* Tl3BaMn2F9 (P-3m1): r2SCAN+U ab-plane effective electron mass 0.57 m_0, electron mass parallel to the c-axis 0.55 m_0
* LaMgFe2O6 (P1): r2SCAN+U electron effective mass along an axis tilted 6 degrees from [110] 0.28 m_0, effective mass mn* for electrons 3° away from the c axis 1.1 m_0, electron effective mass along an axis tilted 8 degrees from [1−10] 1.9 m_0
* NpSe2BrCl (P-1): r2SCAN+rVV10 electron effective mass along an axis tilted 11 degrees from [01−1] 5.5 m_0, electron effective mass along an axis tilted 9 degrees from [1−1−1] 8.3 m_0, me* (7° from [100]) 24 m_0
* La4V5Si4O22 (P-1): r2SCAN+U me* at 31° from b 0.94 m_0, electron mass in a direction 31° away from the perpendicular to the b–c plane 1.6 m_0
* In(NH3)F3 (Aem2): r2SCAN+rVV10 electron mass parallel to the c-axis 0.52 m_0, electron mass parallel to the b-axis 0.54 m_0, me* along a 0.54 m_0
* Co3OF5 (P-1): r2SCAN+U effective electron mass at 6° to the ab-plane normal 5.0 m_0, me* (7° from [100]) 14 m_0
* GdCu2ScO2Se2 (P4mm): r2SCAN ab-plane effective electron mass 2.6 m_0, electron mass parallel to the c-axis 0.67 m_0
* CoGaTeO6 (C2/c): r2SCAN+U me* along a 5.1 m_0, electron mass parallel to the b-axis 6.1 m_0
* C8H4F4N2O4 (C2/c): r2SCAN+rVV10 effective electron mass at 7° to the ab-plane normal 5.3 m_0, me* (7° from [100]) 10 m_0, electron mass parallel to the b-axis 12 m_0
* K2Li2PuO4 (C2/m): r2SCAN electron mass parallel to the b-axis 13 m_0, effective mass mn* for electrons 10° away from the c axis 42 m_0
* K2Na2P4O12·2H2O (P-1): r2SCAN effective electron mass at 7° to the ab-plane normal 0.57 m_0, electron effective mass perpendicular to that direction 0.53 m_0
* UOCl4 (I4/m): r2SCAN+rVV10 electron mass parallel to the c-axis 26 m_0